Calculated properties

Calculations on Ni3Sn2Se2 (R-3m) with r2SCAN meta-GGA yield a unscreened plasma energy of free electrons of 3.50 eV, a least unscreened plasma energy over polarisations of 2.71 eV, a lowest plasmon of 17.49 eV, a sunlight absorbed by an opaque piece of 47 %, a daylight through a 10 nm film of 29 % and a width of hyperbolic range of 0.00 eV.

With r2SCAN meta-GGA, we obtain for Sr8Pt2Au3 (Cmmm) a resistivity times mean free path along worst axis of 42.5 ×10⁻¹⁶ Ω m².

Calculations on PtGaF6 (P-1) with HSE06 hybrid DFT yield a sizes of the largest moments within atomic spheres (Pt) of 0.57 μB.

Calculations on Sc2HfPt2 (P4/mbm) with r2SCAN meta-GGA yield a width of hyperbolic range of 0.00 eV and a mean interband ε2 from 800 to 2500 nm of 44.

Calculations on CsPuBr6 (R-3m) with r2SCAN+rVV10 yield a net moment of 0.00 μB per atom.

With r2SCAN meta-GGA, we obtain for ScPdPt (P63/mmc) a states at Fermi level with spin-orbit coupling of 0.37 per eV per atom.

Calculations on RbBiGeSe3 (P21/m) with r2SCAN+rVV10 yield a volume of 31.3 Å³ per atom.

Calculations on GeSiAsP (P3m1) with r2SCAN+rVV10 and r2SCAN (remark: signs depend on the cell's orientation) yield a piezoelectric stress coefficient (e15) of 0.03 C/m², a piezoelectric stress coefficient (e22) of 0.15 C/m², a piezoelectric stress coefficient (e31) of -0.05 C/m² and a piezoelectric stress coefficient (e33) of 0.03 C/m².